Computed values

Crystal & Space group & Functional & Result \\
\hline
ScSb3Se4Te2 & Cm & r²SCAN+D3(BJ) & unit cell volume (20 atoms) 577.3 Å³ \\
GeSiO$_{4}$ & I$\bar{4}$ & MACE-MPA-0 (machine-learned potential) & unit cell volume (12 atoms) 195.3 Å³; volume per atom 16.27 Å³ \\
LaBa$_{2}$TaO$_{6}$ & C2/m & GGA-PBEsol & unit cell volume (20 atoms) 319.7 Å³ \\
In$_{3}$Bi & I4/mmm & r²SCAN+rVV10 & unit cell volume 221.3 Å³; number of formula units Z 2 \\
NaCl-type caesium bromide & - & r²SCAN+rVV10 & unit cell volume 376.7 Å³; number of formula units Z 4 \\
ZrTl$_{2}$ & P4/mmm & r²SCAN & unit cell volume 87.48 Å³; number of formula units Z 1 \\
Al$_{4}$SiC$_{4}$ & P6$_{3}$mc & HSE & unit cell volume 200.7 Å³; number of atoms in the cell 18 \\
Mg$_{3}$S$_{2}$Se & P$\bar{3}$m1 & DFT-LDA & unit cell volume 106.8 Å³; number of atoms in the cell 6; volume per atom 17.80 Å³ \\
Ba$_{2}$V$_{2}$Te$_{2}$O$_{11}$ & P2$_{1}$/m & HSE & unit cell volume (Z = 2) 564.4 Å³ \\
Ti$_{4}$InN$_{3}$ & P6$_{3}$/mmc & MACE-MPA-0 (machine-learned potential) & unit cell volume 192.1 Å³; number of atoms in the cell 16 \\
La$_{4}$CoIn & F$\bar{4}$3m & r²SCAN+rVV10 & unit cell volume 2753 Å³; number of atoms in the cell 96; volume per atom 28.68 Å³ \\
Zr4TiO5 & C2/m & MACE-MPA-0 (machine-learned potential) & unit cell volume 266.9 Å³; number of atoms in the cell 20; volume per atom 13.34 Å³ \\
Cu$_{2}$ZrCl$_{6}$ & C2 & r²SCAN+D4 & unit cell volume 409.7 Å³; number of atoms in the cell 18; volume per atom 22.76 Å³ \\
Sc16Pt7Ge8 & Pm & r²SCAN & unit cell volume 607.6 Å³; number of formula units Z 1; volume per atom 19.60 Å³ \\
In$_{5}$PAs$_{4}$ & R3m & PET-MAD-S 1.6 (machine-learned potential) & unit cell volume (hexagonal axes) 835.7 Å³; number of formula units Z 3; volume per atom 27.86 Å³ \\
PdPt$_{2}$Zn & P2$_{1}$/m & r²SCAN & unit cell volume (8 atoms) 117.8 Å³; volume per atom 14.73 Å³ \\